Calculated properties

Within DFT-r2SCAN, Ta3CoB5 [#155] is found to have a magnetization M of 0.00 μB/atom. Cs2VF6 [#71] was studied in r2SCAN+U, where its magnetization M equals 0.11 μB/atom. Within DFT-r2SCAN, GdIn [#166] is found to have a magnetization M of 3.71 μB/atom. NpPt3 [#194] was studied in DFT-r2SCAN, where its magnetization M equals 0.01 μB/atom. Within DFT-r2SCAN, dinickel nitride [#123] is found to have a magnetization M of 0.00 μB/atom. NbW3 [#223] was studied in DFT-r2SCAN, where its magnetization M equals 0.00 μB/atom. TiFe4Cu [#216] was studied in DFT-r2SCAN, where its magnetization M equals 1.44 μB/atom. orthorhombic lutetium nickelate (+2.25% shear, axes [010] and [100]) was studied in DFT-r2SCAN, where its magnetization M equals 0.20 μB/atom. CuV5O12 [#5] was studied in r2SCAN+U, where its magnetization M equals 0.11 μB/atom. Within r2SCAN+U+rVV10, CuMnBr5 [#15] is found to have a magnetization M of 0.43 μB/atom. Within DFT-r2SCAN, MnSc2NpO8 [#65] is found to have a magnetization M of 0.00 μB/atom. Within DFT-PBEsol, LiTiVN3 [#44] is found to have a magnetization M of 0.00 μB/atom. U2Co3Si5 [#72] was studied in DFT-r2SCAN, where its magnetization M equals 0.00 μB/atom. Within DFT-r2SCAN, Hf7WC8 [#225] is found to have a magnetization M of 0.00 μB/atom. CoIr [Pnma] was studied in DFT-r2SCAN, where its magnetization M equals 1.04 μB/atom. Sr2AgF7 [#4] was studied in DFT-r2SCAN, where its magnetization M equals 0.00 μB/atom. Na2HgSiO4 [#82] was studied in DFT-r2SCAN, where its magnetization M equals 0.00 μB/atom. K4CaP14 [#1] was studied in DFT-r2SCAN, where its magnetization M equals 0.00 μB/atom. FePdO4 [#109] was studied in r2SCAN+U, where its magnetization M equals 0.68 μB/atom. Within DFT-r2SCAN, Os3Al3Ge2 [#123] (remark: the magnetic order is undecided) is found to have a magnetization M of 0.00 μB/atom. Within r2SCAN+U, MnH2P4O12 [#14] is found to have a magnetization M of 0.00 μB/atom. Within DFT-r2SCAN, CrMn3Ni12 [P4/mmm] is found to have a magnetization M of 1.26 μB/atom. CaIn2Bi [#123] was studied in r2SCAN+rVV10, where its magnetization M equals 0.00 μB/atom. EuRh2 [#227] (-2.4% (001) biaxial strain) was studied in PBEsol+SOC, where its magnetization M equals 2.09 μB/atom.